Simulation summary

* NiSeO4 in No. 63: r²SCAN+U net magnetic moment μ 0.0 μ_B/atom
* MnTi3(PO4)6 in No. 146: r²SCAN+U modulus of elasticity in shear 41.6 GPa, modulus of elasticity in tension 97.9 GPa, crystallographic density Dx 2.87 g/cm3, bulk modulus under hydrostatic loading 50.1 GPa
* ordered MnCoIrGa0.5Al0.5 in No. 115: r²SCAN product of resistivity and electron mean free path along the least favourable axis 19.9 ×10⁻¹⁶ Ω m²
* Cu2Au4AlSb in No. 166: r²SCAN EFG tensor eigenvalue Vzz for Cu 1.59 ×10²¹ V/m², asymmetry parameter of the electric field gradient at Cu 0.00, unsigned quadrupole coupling constant (QCC) of Cu 8.45 MHz, highest Cu NQR frequency 4.22 MHz, EFG tensor eigenvalue Vzz for Al 0.28 ×10²¹ V/m², asymmetry parameter of the electric field gradient at Al 0.00